Compound  Space group  Functional  Onset of direct absorption at 1 per μm [eV]  Calculated onset above band gap [eV]  Onset of direct absorption at 10 per μm [eV]  Direct absorption at 589 nm [per μm]  Efficiency of an ideal solar cell 0.5 μm thick by direct absorption [%]
C10H10Cl2HgN6O2  P-1  r2SCAN+rVV10 shifted to the HSE06 gap  3.77  0.26  4.59  0.00  0.5
Mg<sub>7</sub>(HPO<sub>4</sub>)<sub>4</sub>(PO<sub>4</sub>)<sub>2</sub>  P-1, #2  r2SCAN shifted to the HSE06 gap  8.08  0.85  9.10  0.00  0.0
MgGa<sub>2</sub>Br<sub>8</sub>  C2/m, #12  r2SCAN+rVV10 shifted to the HSE06 gap  4.32  0.08  5.17  0.00  0.0
LiNpVO<sub>6</sub>  P-1, #2  r2SCAN shifted to the HSE06 gap  4.90  1.28  5.06  0.00  0.1
NaInBr<sub>4</sub>  P2<sub>1</sub>2<sub>1</sub>2<sub>1</sub>, #19  r2SCAN+rVV10 shifted to the HSE06 gap  3.95  0.03  4.53  0.00  0.0
manganese tantalate  Pbcn, #60  r2SCAN+U shifted to the HSE06 gap  3.35  0.14  3.79  0.00  1.9
GeB4O7  Pmn21  r2SCAN shifted to the HSE06 gap  6.26  0.65  6.39  0.00  0.0
K<sub>3</sub>AgF<sub>6</sub>  P2<sub>1</sub>/c, #14  r2SCAN shifted to the HSE06 gap  4.07  1.11  4.57  0.00  0.0